DFT results

Q: What does r2SCAN+rVV10 give for thallium arsenic selenide (space group R3m, no. 160)?
A: The shear modulus is 7.6 GPa, the Young's modulus is 20.7 GPa, the Poisson ratio is 0.36, the density is 7.63 g/cm³, the hydrostatic bulk modulus is 24.9 GPa and the universal anisotropy index is 0.17.
Measurements on it find a density of 7.83 g/cm³.

Task: estimate the r2SCAN+rVV10 with HSE06 band edges result for Ni on Mg's site in MgCd3Se4 (space group P-43m).
Answer: zero phonon line (electron capture at charge +1) 1.68 eV, relaxation energy (electron capture at charge +1) 0.28 eV, mean phonon energy (electron capture at charge +1) 20 meV, lower bound on the Huang Rhys factor (electron capture at charge +1) 13.8, classical barrier to nonradiative capture (electron capture at charge +1) 1.77 eV and emission peak if radiative (electron capture at charge +1) 1.40 eV

Q: What does r2SCAN with HSE06 band edges give for the Ge(111)–Ti2Ga3 interface (remark: this method failed its lab check)?
A: The electron barrier is 0.62 eV and the hole barrier is 0.03 eV.

Q: What does r²SCAN give for LaTaNbIr2 (space group F222, no. 22)?
A: The volume is 21.3 Å³/atom.

Task: estimate the r²SCAN result for Ti2V2Ru (space group I4/mmm).
Answer: resistivity times mean free path along worst axis 30.7 ×10⁻¹⁶ Ω m²

Q: What does r2SCAN+rVV10 shifted to the HSE06 gap give for ordered Sr0.5Ca0.5IBr (space group C2/m, no. 12)?
A: The refractive index at long wavelengths is 1.82, the electronic permittivity is 3.32, the refractive index at 589 nm is 1.86, the birefringence at long wavelengths is 0.029, the birefringence at 589 nm is 0.032 and the Abbe number is 28.

Task: estimate the r2SCAN+rVV10 result for BaRuGe (space group P4/nmm, no. 129).
Answer: bulk modulus 32 GPa

Task: estimate the r2SCAN+rVV10 result for Rb2TlAg2Br7 (space group I4/mmm, no. 139).
Answer: permittivity at 633 nm (ε1) 0.12 and permittivity at 633 nm (ε2) 1.1

Task: estimate the HSE06 result for the fluorine interstitial (F_i) in glassy TeO2 (remark: this method failed its lab check; a learned potential made the glass).
Answer: standard deviation over sites of the transition level above valence band (0/-1) 0.12 eV

Task: estimate the PBE+U result for FeI2 (space group P-3m1).
Answer: volume 38.0 Å³/atom

Q: What does r2SCAN+U give for MnVO(PO4) (space group P-1, no. 2)?
A: The Neel temperature is 63 K, the mean field temperature is 135 K, the Curie Weiss temperature is -96 K, the magnon bandwidth is 31 meV, the fastest magnon speed is 6.7 km/s and the slowest magnon speed is 1.8 km/s.

Q: What does Meep, on r2SCAN give for TaW2GeSi5 (space group C2)?
A: The wire-grid transmittance at 365 nm is 58 %.

Q: What does rMS-RPBEl give for InTeBr (space group C2/m, no. 12) (remark: doubtful: it includes the strain energy of another functional's geometry)?
A: The energy of formation is -0.49 eV/atom.

Q: What does r²SCAN give for alpha-bismuth sesquioxide?
A: The static permittivity is 31.8.
Experiment gives Bi2O3 (P21/c) a static permittivity of 18.2 (298 K, at 2 MHz).

Q: What does r²SCAN give for tungsten dinitride (space group Fd-3m, no. 227)?
A: The shear modulus is 28.2 GPa, the Young's modulus is 78.9 GPa, the Poisson ratio is 0.40, the density is 4.58 g/cm³, the hydrostatic bulk modulus is 131 GPa and the universal anisotropy index is 0.24.
In the lab, WN2 (hexagonal) shows a density of 7700 kg/m³.

Task: estimate the BEEF-vdW result for dicesium chromate (space group Pnma, no. 62).
Answer: computed band gap 3.08 eV

Q: What does r²SCAN give for Sc6Rh5Ge (space group Immm, no. 71)?
A: The elastic constant (C11) is 204 GPa, the elastic constant (C12) is 111 GPa, the elastic constant (C13) is 99.3 GPa, the elastic constant (C22) is 202 GPa, the elastic constant (C23) is 102 GPa and the elastic constant (C33) is 207 GPa.

Q: What does PBE0 give for Sb2O2Se (space group I4/mmm)?
A: The computed smallest direct gap is 2.201 eV.

Q: What does r²SCAN give for SrPtGa (space group P6_3/mmc, no. 194)?
A: The lattice constant a is 4.321 Å and the lattice constant c is 8.960 Å.

Q: What does r²SCAN give for Y3InS6 (space group Pnnm, no. 58) (at a temperature of 300 K)?
A: The frequency below which heat is carried (50%) is 58 cm-1 and the frequency below which heat is carried (90%) is 156 cm-1.

Task: estimate the HSE06+D3 result for ordered CdTe0.5Se0.5 (space group P-4m2, no. 115).
Answer: net moment 0.00 μB/atom

Task: estimate the WC result for Rb4RuO4 (space group C2/m, no. 12).
Answer: net moment 0.22 μB/atom

Q: What does r²SCAN give for MgIr2Si (space group Fm-3m, no. 225)?
A: The unscreened plasma energy of free electrons is 4.04 eV, the lowest plasmon is 21.25 eV, the sunlight absorbed by an opaque piece is 49 %, the daylight through a 10 nm film is 30 % and the mean interband ε2 from 800 to 2500 nm is 26.

Q: What does r²SCAN give for Dy6IrSe5(131) (space group C2/m, no. 12)?
A: The work function is 3.02 eV.

Q: What does r²SCAN give for Y4Ir3Ga (space group Pmm2)?
A: The plasma frequency is 2.68 eV, the rms Fermi velocity is 3.17 ×10⁵ m/s, the resistivity times mean free path is 24.2 ×10⁻¹⁶ Ω m², the lowest plasma frequency is 1.56 eV, the highest plasma frequency is 3.17 eV and the resistivity times mean free path along best axis is 17.1 ×10⁻¹⁶ Ω m².

Task: estimate the r²SCAN result for FePd5Ag2 (space group I4/mmm, no. 139).
Answer: plasma frequency 3.33 eV, rms Fermi velocity 3.22 ×10⁵ m/s, resistivity times mean free path 21.1 ×10⁻¹⁶ Ω m², lowest plasma frequency 2.23 eV, highest plasma frequency 3.76 eV and resistivity times mean free path along best axis 16.4 ×10⁻¹⁶ Ω m²

Q: What does HSE06 give for the oxygen vacancy adjacent to the hydrogen interstitial (V_O–H_i) in α-quartz silicon(IV) oxide?
A: The metastable transition level above valence band (+1/0) is 5.19 eV, the metastable transition level below conduction band (+1/0) is 2.60 eV, the metastable transition level above valence band (0/-1) is 5.19 eV and the metastable transition level below conduction band (0/-1) is 2.59 eV.

Task: estimate the r²SCAN result for Na3Sr(BO3)2 (space group P-3m1, no. 164).
Answer: site moments (O) 0.12 μB

Task: estimate the r2SCAN+rVV10 result for Cu2Ga2TaSe5 (space group Pm, no. 6).
Answer: energy of formation -0.53 eV/atom

Q: What does r²SCAN give for TaRuRhIr (space group Pmmm)?
A: The mean Bader charge (Ta) is 1.61 e, the mean Bader charge (Ru) is -0.26 e, the mean Bader charge (Rh) is -0.49 e and the mean Bader charge (Ir) is -0.87 e.

Q: What does r2SCAN+rVV10 give for Imm2 Cu2SnTe3(010) on Pnma YAlO3(001)?
A: The shortest distance across is 2.00 Å and the interface dipole is 0.24 eV.

Q: What does a learned potential give for glassy Al23.9Si10.6Y3.4O62.1?
A: The density is 2.953 g/cm³, the number density is 79.465 atoms/nm³ and the mean coordination of the cations is 4.485.